DFT results

Q: What does r2SCAN+SOC give for free carriers (electrons) in monoclinic NiP$_2$ in C2/c (remark: The undoped crystal's own electrons and holes change the coefficient by 10 μV/K or more up to 10¹⁸ per cm³ at 600 K and up to 10¹⁹ at 900 K, and the second set's often at heavier doping and lower temperature too. Those values hang on the gap, and on giving electrons and holes the same relaxation time. r2SCAN usually makes a gap too narrow)?
A: The absolute Seebeck coefficient S(T = 600 K) at doping level N = 1e+18 cm⁻³ is -314 μV/K, the absolute Seebeck coefficient S(T = 600 K) at doping level N = 1e+19 cm⁻³ is -321 μV/K, the absolute Seebeck coefficient S(T = 600 K) at doping level N = 1e+20 cm⁻³ is -161 μV/K and the absolute Seebeck coefficient S(T = 600 K) at doping level N = 1e+21 cm⁻³ is -87 μV/K.

Task: estimate the TASK result for cubic H$_2$Np in Fm$\bar{3}$m (biaxially strained by +1.6% in the (001) plane) (remark: not the ground state).
Answer: density of states within about 0.2 eV of the Fermi energy 1.167 states/eV per atom, average Fermi velocity 1.685 10⁵ m/s, degree of spin polarisation around E$_F$ 80.00 % and largest single-site spin moment (m$_{max}$) 4.061 μB